DFT results

Formula	Space group	Method	Result
orthorhombic Zr<sub>4</sub>PtSi<sub>4</sub>	Amm2	r²SCAN	volume of the unit cell (Z = 4) 621.0 Å³
hexagonal MoPd<sub>3</sub>	P6<sub>3</sub>/mmc	EAM (force field)	volume of the unit cell 125.0 Å³; number of formula units Z 2; volume per atom 15.63 Å³
cubic CuTi<sub>4</sub>Se<sub>8</sub>	F-43m	r²SCAN	volume of the unit cell 1132 Å³; number of atoms in the cell 52
Nb6VPt	Pm-3	HSE06	volume of the unit cell 136.3 Å³; number of formula units Z 1; volume per atom 17.04 Å³
monoclinic ordered SrMgAg<sub>2</sub>Al<sub>0.5</sub>In<sub>1.5</sub>	Cm	HSE06	volume of the unit cell (24 atoms) 592.8 Å³
Sn(SO4)F2	P21/c	r²SCAN	volume of the unit cell 401.6 Å³; number of formula units Z 4
orthorhombic VRuRhPt	Pmmm	r²SCAN-L	volume of the unit cell 56.11 Å³; number of formula units Z 1
monoclinic ordered Sb<sub>2</sub>S<sub>2.5</sub>Se<sub>0.5</sub>	Cm	PBE+D3(BJ)	volume of the unit cell (20 atoms) 481.3 Å³